Q: What does r2SCAN+rVV10 give for GeNb₂Te₄ in C2/m?
A: The cell volume is 359.8 Å³ and the number of atoms in the cell is 14.

Q: What does r²SCAN give for Cu₁₄Zn₉Si₃ in R3m?
A: The cell volume (hexagonal axes) is 964.1 Å³ and the number of formula units Z is 3.

Task: estimate the r2SCAN+rVV10 result for Cs₃Mg₂Cl₇ in I4/mmm.
Answer: cell volume 684.7 Å³ and number of formula units Z 2

Task: estimate the r²SCAN result for MoRe₃B₄ in P6̄m2.
Answer: cell volume (Z = 1) 85.12 Å³ and volume per atom 10.64 Å³

Task: estimate the GGA-PBE result for ordered InSb₀.₂₅As₀.₇₅ in P4̄3m.
Answer: cell volume (8 atoms) 253.9 Å³

Q: What does GGA-PBEsol give for Y₂Mn₃RuSi₄ in P4̄m2?
A: The cell volume (10 atoms) is 154.7 Å³.

Task: estimate the r²SCAN result for NaMo₃S₃ in P6₃/m.
Answer: cell volume (14 atoms) 272.6 Å³

Task: estimate the GGA-PBEsol result for ordered CdS₀.₅Se₀.₅ in P3m1.
Answer: cell volume (16 atoms) 420.3 Å³

Task: estimate the MACE-MPA-0 (machine-learned potential) result for Lu₂Cu₂SrPbTe₆ in Amm2.
Answer: cell volume (24 atoms) 700.8 Å³ and volume per atom 29.20 Å³

Q: What does AM05 give for PNbSe₄ in Cmmm?
A: The cell volume (12 atoms) is 271.1 Å³ and the volume per atom is 22.59 Å³.

Q: What does GGA-PBEsol give for Ga2Ti2O7 in C2/m?
A: The cell volume is 263.5 Å³ and the number of atoms in the cell is 22.

Q: What does r²SCAN give for FeWN2 in P63mc?
A: The cell volume is 78.40 Å³ and the number of atoms in the cell is 8.